Computed values

Task: estimate the DFT (r2SCAN) result for BiPt2Te3 (No. 164).
Answer: volumetric mass density 10.44 g/cm3, decomposition energy ΔEd (compound minus competing phases) 1 meV atom⁻¹, cohesive energy of the solid 3.81 eV per atom and density of states at the Fermi level 0.43 per eV per atom

Q: What does r²SCAN+rVV10 give for PtMoO5 (No. 63)?
A: The volumetric mass density is 7.34 g/cm3, the decomposition energy ΔEd (compound minus competing phases) is 160 meV atom⁻¹ and the cohesive energy of the solid is 5.09 eV per atom.

Task: estimate the r²SCAN+rVV10 result for amorphous Al42Y33Hf25 oxide (remark: a learned potential made the glass).
Answer: gravimetric density 5.726 g/cm3, E-modulus 129 GPa, average number of nearest neighbors per cation 5.70, bond length (mean) 2.086 Å and energy of formation ΔEf -3.58 eV per atom

Q: What does r²SCAN+D3(BJ) give for MgThI4Br2 (C2/m)?
A: The volumetric mass density is 4.723 g/cm3, the ⟨dNN⟩ is 2.839 Å, the unit-cell parameter a is 7.015 Å, the unit cell dimension b is 12.86 Å, the lattice parameter c is 7.220 Å and the cell angle beta (conventional cell) is 93.97 degrees.

Q: What does r²SCAN+rVV10 give for W2Te3 (No. 148)?
A: The volumetric mass density is 9.84 g/cm3, the decomposition energy ΔEd (compound minus competing phases) is 143 meV atom⁻¹, the cohesive energy of the solid is 4.82 eV per atom and the density of states at the Fermi level is 0.25 per eV per atom.

Q: What does DFT (r2SCAN) give for amorphous Co69Nb17W14 (remark: a learned potential made the glass)?
A: The specific mass is 10.7 g/cm3.

Task: estimate the DFT (r2SCAN) result for Tl4RhRu3O14 (Pmna).
Answer: volumetric mass density 9.05 g/cm3, decomposition energy ΔEd (compound minus competing phases) -14 meV atom⁻¹, cohesive energy of the solid 4.31 eV per atom and density of states at the Fermi level 0.27 per eV per atom

Task: estimate the DFT (r2SCAN) result for RaSn3 (No. 194).
Answer: volumetric mass density 7.07 g/cm3, decomposition energy ΔEd (compound minus competing phases) 28 meV atom⁻¹, cohesive energy of the solid 3.24 eV per atom and density of states at the Fermi level 0.44 per eV per atom

Q: What does DFT (r2SCAN) give for K11Pt4(HSO3)4(SO3)4Br2Cl7 (P1)?
A: The volumetric mass density is 3.26 g/cm3, the decomposition energy ΔEd (compound minus competing phases) is 76 meV atom⁻¹ and the cohesive energy of the solid is 3.92 eV per atom.

Task: estimate the DFT (r2SCAN) result for Ag2GaBO4 (No. 14).
Answer: volumetric mass density 6.63 g/cm3, decomposition energy ΔEd (compound minus competing phases) 68 meV atom⁻¹ and cohesive energy of the solid 4.75 eV per atom

Q: What does r²SCAN+rVV10 give for GeAs2Se5 (No. 3)?
A: The volumetric mass density is 4.54 g/cm3, the decomposition energy ΔEd (compound minus competing phases) is 57 meV atom⁻¹ and the cohesive energy of the solid is 3.10 eV per atom.

Q: What does DFT (r2SCAN) give for Lu2Ni2Hg (No. 65)?
A: The volumetric mass density is 11.87 g/cm3, the decomposition energy ΔEd (compound minus competing phases) is -13 meV atom⁻¹, the cohesive energy of the solid is 4.19 eV per atom and the density of states at the Fermi level is 0.60 per eV per atom.